Calculated properties

MnAgNaBr4 (Imma) by r2SCAN+U+rVV10 → magnetic moment per formula unit 0.00 μB
SnIn (R-3m) by DFT (r2SCAN) → magnetic moment per formula unit 0.00 μB
Ag3SbBr8 (R-3m) by r2SCAN+rVV10 → magnetic moment per formula unit 1.50 μB
Pd5CoSi3 (Amm2) by DFT (r2SCAN) (remark: the magnetic order is undecided) → magnetic moment per formula unit 0.00 μB
Cu3Ti4TaO12 (P63/mcm) by DFT (r2SCAN) → magnetic moment per formula unit 0.00 μB
HoKRb2F6 (P2_1/c) by r2SCAN+rVV10 (remark: 4f moments left out) → magnetic moment per formula unit 0.00 μB
CuCdZnO3 (P4mm) by hybrid DFT (HSE06) (remark: doubtful: a missing or small moment may come from starting with too little spin, or none) → magnetic moment per formula unit 0.00 μB
Ru3CoMo4W2 (Amm2) by DFT (PBEsol) (remark: another spin order may be lower) → magnetic moment per formula unit 1.76 μB
BaGaBi2 (C2/c) by r2SCAN+rVV10 → magnetic moment per formula unit 0.00 μB
SnCo6Sc12 (Im-3) by DFT (r2SCAN) → magnetic moment per formula unit 0.47 μB
Pb3CuZr5 (P6_3/mcm) by DFT (r2SCAN) → magnetic moment per formula unit 0.00 μB
AlZnRaSbTe2 (P222_1) by r2SCAN+D4 → magnetic moment per formula unit 0.00 μB
Al2Fe3 (Fdd2) by DFT (PBEsol) → magnetic moment per formula unit 5.96 μB
AlCo5Ti4 (P4/mmm) by DFT (PBEsol) → magnetic moment per formula unit 1.75 μB
ZrHgHSCl (P3m1) by r2SCAN+rVV10 → magnetic moment per formula unit 0.00 μB
MS2-LiB by DFT (r2SCAN) → magnetic moment per formula unit 0.00 μB
AgCsCl2 (P3_121) by DFT (r2SCAN) → magnetic moment per formula unit 0.00 μB
HfLaSi4C2N5 (Cmc2_1) by DFT (r2SCAN) → magnetic moment per formula unit 0.00 μB
Li2MoO6Te (P-3) by r2SCAN+rVV10 → magnetic moment per formula unit 0.00 μB
IrLi4O4 (C2/m) by PBEsol+SOC (remark: not the ground state) → magnetic moment per formula unit 2.65 μB
CuZrSiAs (P4/nmm) by DFT (r2SCAN) → magnetic moment per formula unit 0.00 μB
Zn9Ti3V4N16 (P-4) by DFT (r2SCAN) (remark: the magnetic order is undecided) → magnetic moment per formula unit 1.71 μB
Pu2NpF8 (C2/m) by r2SCAN+U → magnetic moment per formula unit 15.00 μB
AlIn7O12 (P4_2/nmc) by DFT (r2SCAN) → magnetic moment per formula unit 0.00 μB